Simulation summary

1. Ag2RaGeSe4 in I222: r2SCAN+rVV10 magnetic moment 0.00 μB/formula unit
2. Hg2Fe2Ti3 in I4/mmm: r²SCAN (remark: the magnetic order is undecided) total magnetic moment per formula unit 0.00 μB
3. Al2PdCuZr2 in C2/m: DFT-LDA net magnetisation per formula unit 0.00 μB
4. Pt3ZnO6 in Cmmm: r2SCAN+U total spin moment 0.00 μB per formula unit
5. LiMn2F6 in P21/c: r²SCAN total magnetic moment 9.0 μB per formula unit
6. CoCs2Cl6 in I4/mmm: r2SCAN+U+rVV10 (remark: the magnetic order is undecided) magnetic moment per formula unit 0.00 μB
7. RbPb2MoF8 in P2/m: r2SCAN+U net magnetic moment 0.00 μB/formula unit
8. Co3Ta in Pmmn: GGA-PBEsol (remark: another spin order may be lower) magnetic moment 1.54 μB per formula unit
9. Mn7F16 in R-3: r2SCAN+U magnetic moment 0.00 μB per formula unit
10. ZnBeTe2 in I-42d: HSEsol net moment per formula unit 0.00 μB
11. C18H28FeN14O2Se2 in P-1: r2SCAN+rVV10 total spin moment 0.00 μB/formula unit
12. Mn2KAsS in Cmcm: r²SCAN magnetic moment per formula unit 0.00 μB
13. HfTi2BaO6 in R32: vdW-DF-cx (remark: another spin order may be lower) total spin moment per formula unit 1.64 μB
14. AuNi3 in R-3m: GGA-PBEsol (remark: another spin order may be lower) magnetic moment 1.73 μB per formula unit
15. CsV3O12Te2 in P6_3: r²SCAN total spin moment per formula unit 0.00 μB
16. RuSr2H5 in P4/mmm: r²SCAN magnetic moment 0.5 μB/formula unit
17. YGdSi4 in I-4m2: DFT-LDA (remark: another spin order may be lower) net moment per formula unit 6.75 μB
18. Pb3B2O6 in C2/m: r²SCAN net moment 0.00 μB/formula unit
19. SnGeTe2 in Pmc2_1: r2SCAN+rVV10 magnetic moment per formula unit 0.00 μB
20. Ru5Al2 in R-3m: GGA-PBEsol (remark: another spin order may be lower) M_tot 1.63 μB per formula unit
21. GaGe3As in R-3m: r2SCAN+D4 total magnetic moment 0.00 μB per formula unit
22. K2GeCl6 in I4/m: r2SCAN+rVV10 net moment 0.00 μB/formula unit
23. FeKF3 in I4/mcm: r²SCAN total spin moment 0.00 μB/formula unit
24. NiMgO3 in R-3: r2SCAN+U net magnetisation per formula unit 0.00 μB
25. UTh3C4 in P4/mmm: r2SCAN+rVV10 total spin moment 0.00 μB per formula unit
26. tetragonal AuCsI3 perovskite: r2SCAN+rVV10 total magnetic moment 0.00 μB per formula unit
27. SrS2 in I4/mcm: r2SCAN+rVV10 M_tot 0.00 μB per formula unit
28. SnPdRh2 in Fm-3m: GGA-PBEsol total spin moment 0.00 μB/formula unit
29. CoMnSrAs2 in F222: GGA-PBEsol magnetic moment 0.00 μB/formula unit
30. Sc2Fe2Sb2O9 in Pbam: r2SCAN+U+rVV10 magnetic moment 0.00 μB/formula unit
31. NiFeN in P4/mmm: r²SCAN magnetic moment 2.9 μB per formula unit
32. Cd4MgCa5O10 in C2/m: r2SCAN+rVV10 magnetic moment 0.00 μB/formula unit